Simulation summary

r2SCAN meta-GGA predicts that CaSr<sub>2</sub>Ge<sub>2</sub>N<sub>2</sub> [P2<sub>1</sub>/m, #11] has a hull distance of 22 meV atom⁻¹, a cohesive energy (E<sub>coh</sub>) of 4.12 eV atom⁻¹, a DOS at the Fermi level of 0.14 per eV per atom, a bare electronic specific heat coefficient γ of 2.38 mJ/(mol K²) and a volumetric mass density of 4.32 g/cm3.

r2SCAN meta-GGA predicts that IrRh<sub>4</sub> [I4/m, #87] has a hull distance of 0.0 meV atom⁻¹, a cohesive energy (E<sub>coh</sub>) of 5.80 eV atom⁻¹, a DOS at the Fermi level of 1.20 per eV per atom, a bare electronic specific heat coefficient γ of 14.10 mJ/(mol K²), a volumetric mass density of 14.53 g/cm3 and a DFT+SOC formation energy of -0.026 eV atom⁻¹.

r2SCAN+rVV10 gives K2AgCu2Cl6 [C2/m] a hull distance of 49 meV atom⁻¹, a cohesive energy (E<sub>coh</sub>) of 3.18 eV atom⁻¹, a DOS at the Fermi level of 0.36 per eV per atom, a bare electronic specific heat coefficient γ of 9.3 mJ/(mol K²) and a volumetric mass density of 3.15 g/cm3.

r2SCAN+rVV10 gives CoVTe2 [P21/c] a hull distance of 99 meV atom⁻¹, a cohesive energy (E<sub>coh</sub>) of 4.04 eV atom⁻¹, a DOS at the Fermi level of 0.25 per eV per atom, a bare electronic specific heat coefficient γ of 2.32 mJ/(mol K²), a volumetric mass density of 6.68 g/cm3 and a DFT+SOC formation energy of -0.304 eV atom⁻¹.

r2SCAN meta-GGA gives SnCu<sub>2</sub>La<sub>5</sub> [I4/mcm, #140] a hull distance of 22 meV atom⁻¹, a cohesive energy (E<sub>coh</sub>) of 4.18 eV atom⁻¹, a DOS at the Fermi level of 0.95 per eV per atom, a bare electronic specific heat coefficient γ of 17.92 mJ/(mol K²), a volumetric mass density of 6.60 g/cm3 and a DFT+SOC formation energy of -0.342 eV atom⁻¹.

r2SCAN meta-GGA predicts that Pt3CuB [C2/m] has a hull distance of 2 meV atom⁻¹, a cohesive energy (E<sub>coh</sub>) of 5.67 eV atom⁻¹, a DOS at the Fermi level of 0.33 per eV per atom, a bare electronic specific heat coefficient γ of 3.95 mJ/(mol K²), a volumetric mass density of 15.82 g/cm3 and a DFT+SOC formation energy of -0.218 eV atom⁻¹.

r2SCAN meta-GGA predicts that InIr<sub>4</sub>Sc<sub>5</sub> [P4/mmm, #123] has a hull distance of 0.0 meV atom⁻¹, a cohesive energy (E<sub>coh</sub>) of 6.12 eV atom⁻¹, a DOS at the Fermi level of 0.23 per eV per atom, a bare electronic specific heat coefficient γ of 5.5 mJ/(mol K²), a volumetric mass density of 10.29 g/cm3 and a DFT+SOC formation energy of -0.999 eV atom⁻¹.

r2SCAN meta-GGA predicts that Au<sub>3</sub>Sb<sub>2</sub> [C2/c, #15] has a hull distance of 46 meV atom⁻¹, a cohesive energy (E<sub>coh</sub>) of 3.06 eV atom⁻¹, a DOS at the Fermi level of 0.37 per eV per atom, a bare electronic specific heat coefficient γ of 4.40 mJ/(mol K²), a volumetric mass density of 11.55 g/cm3 and a DFT+SOC formation energy of 0.005 eV atom⁻¹.

r2SCAN meta-GGA predicts that Co<sub>2</sub>ScB<sub>6</sub> [Immm, #71] has a hull distance of 80 meV atom⁻¹, a cohesive energy (E<sub>coh</sub>) of 6.04 eV atom⁻¹, a DOS at the Fermi level of 0.30 per eV per atom, a bare electronic specific heat coefficient γ of 6.39 mJ/(mol K²) and a volumetric mass density of 5.04 g/cm3.

r2SCAN meta-GGA gives ZnSr<sub>5</sub>Ba<sub>2</sub> [Pbam, #55] a hull distance of 25 meV atom⁻¹, a cohesive energy (E<sub>coh</sub>) of 1.85 eV atom⁻¹, a DOS at the Fermi level of 0.73 per eV per atom, a bare electronic specific heat coefficient γ of 13.68 mJ/(mol K²) and a volumetric mass density of 3.13 g/cm3.

r2SCAN meta-GGA gives monoclinic FeRhP₆ [C2/m, #12] a hull distance of 44 meV atom⁻¹, a cohesive energy (E<sub>coh</sub>) of 4.28 eV atom⁻¹, a DOS at the Fermi level of 0.08 per eV per atom, a bare electronic specific heat coefficient γ of 1.52 mJ/(mol K²) and a volumetric mass density of 4.65 g/cm3.

r2SCAN meta-GGA predicts that AlNi<sub>6</sub>Nb [P4/mmm, #123] has a hull distance of 0.0 meV atom⁻¹, a cohesive energy (E<sub>coh</sub>) of 5.12 eV atom⁻¹, a DOS at the Fermi level of 0.15 per eV per atom, a bare electronic specific heat coefficient γ of 2.88 mJ/(mol K²) and a volumetric mass density of 8.54 g/cm3.

r2SCAN meta-GGA predicts that Zn<sub>2</sub>Hf<sub>3</sub>Sc<sub>2</sub> [R3m, #160] has a hull distance of 92 meV atom⁻¹, a cohesive energy (E<sub>coh</sub>) of 4.44 eV atom⁻¹, a DOS at the Fermi level of 0.49 per eV per atom, a bare electronic specific heat coefficient γ of 8.12 mJ/(mol K²), a volumetric mass density of 8.85 g/cm3 and a DFT+SOC formation energy of -0.140 eV atom⁻¹.

r2SCAN meta-GGA predicts that NiHfP<sub>2</sub> [P4/nmm, #129] has a hull distance of 48 meV atom⁻¹, a cohesive energy (E<sub>coh</sub>) of 5.39 eV atom⁻¹, a DOS at the Fermi level of 0.30 per eV per atom, a bare electronic specific heat coefficient γ of 2.80 mJ/(mol K²), a volumetric mass density of 8.78 g/cm3 and a DFT+SOC formation energy of -0.935 eV atom⁻¹.

r2SCAN meta-GGA gives La3Rh3Ga8 [Immm] a hull distance of 69 meV atom⁻¹, a cohesive energy (E<sub>coh</sub>) of 4.40 eV atom⁻¹, a DOS at the Fermi level of 0.60 per eV per atom, a bare electronic specific heat coefficient γ of 19.7 mJ/(mol K²) and a volumetric mass density of 7.90 g/cm3.

r2SCAN meta-GGA gives La6Ir3P [P21/m] a hull distance of 40 meV atom⁻¹, a cohesive energy (E<sub>coh</sub>) of 5.74 eV atom⁻¹, a DOS at the Fermi level of 0.54 per eV per atom, a bare electronic specific heat coefficient γ of 12.8 mJ/(mol K²), a volumetric mass density of 8.22 g/cm3 and a DFT+SOC formation energy of -0.882 eV atom⁻¹.

r2SCAN meta-GGA predicts that Zn<sub>2</sub>Sc<sub>3</sub>La [P4/mmm, #123] has a hull distance of 46 meV atom⁻¹, a cohesive energy (E<sub>coh</sub>) of 3.40 eV atom⁻¹, a DOS at the Fermi level of 0.70 per eV per atom, a bare electronic specific heat coefficient γ of 9.84 mJ/(mol K²) and a volumetric mass density of 5.00 g/cm3.

r2SCAN meta-GGA predicts that Ga<sub>3</sub>Ca<sub>2</sub>Sr<sub>2</sub> [C2/m, #12] has a hull distance of 82 meV atom⁻¹, a cohesive energy (E<sub>coh</sub>) of 2.71 eV atom⁻¹, a DOS at the Fermi level of 0.59 per eV per atom, a bare electronic specific heat coefficient γ of 9.73 mJ/(mol K²) and a volumetric mass density of 3.59 g/cm3.

r2SCAN meta-GGA predicts that GaPd<sub>3</sub>La<sub>2</sub>Si<sub>4</sub> [P-4m2, #115] has a hull distance of 15 meV atom⁻¹, a cohesive energy (E<sub>coh</sub>) of 5.03 eV atom⁻¹, a DOS at the Fermi level of 0.33 per eV per atom, a bare electronic specific heat coefficient γ of 7.8 mJ/(mol K²) and a volumetric mass density of 7.01 g/cm3.

r2SCAN meta-GGA predicts that Fe6Ga2N [P4/mmm] has a hull distance of 99 meV atom⁻¹, a cohesive energy (E<sub>coh</sub>) of 4.38 eV atom⁻¹, a DOS at the Fermi level of 0.33 per eV per atom, a bare electronic specific heat coefficient γ of 7.11 mJ/(mol K²) and a volumetric mass density of 7.80 g/cm3.

r2SCAN meta-GGA predicts that Ga<sub>3</sub>Co<sub>2</sub>Hf [P6/mmm, #191] has a hull distance of 99 meV atom⁻¹, a cohesive energy (E<sub>coh</sub>) of 4.34 eV atom⁻¹, a DOS at the Fermi level of 0.33 per eV per atom, a bare electronic specific heat coefficient γ of 4.74 mJ/(mol K²), a volumetric mass density of 9.93 g/cm3 and a DFT+SOC formation energy of -0.283 eV atom⁻¹.

r2SCAN meta-GGA gives NbFeB [P-62m] a hull distance of 62 meV atom⁻¹, a cohesive energy (E<sub>coh</sub>) of 6.27 eV atom⁻¹, a DOS at the Fermi level of 0.40 per eV per atom, a bare electronic specific heat coefficient γ of 2.85 mJ/(mol K²) and a volumetric mass density of 7.94 g/cm3.

r2SCAN meta-GGA gives Nb2V3Si [R-3m] a hull distance of 33 meV atom⁻¹, a cohesive energy (E<sub>coh</sub>) of 5.61 eV atom⁻¹, a DOS at the Fermi level of 0.83 per eV per atom, a bare electronic specific heat coefficient γ of 11.76 mJ/(mol K²) and a volumetric mass density of 6.92 g/cm3.

r2SCAN meta-GGA gives Zr2CrCo3 [R-3m] a hull distance of 107 meV atom⁻¹, a cohesive energy (E<sub>coh</sub>) of 4.96 eV atom⁻¹, a DOS at the Fermi level of 0.76 per eV per atom, a bare electronic specific heat coefficient γ of 10.80 mJ/(mol K²) and a volumetric mass density of 7.86 g/cm3.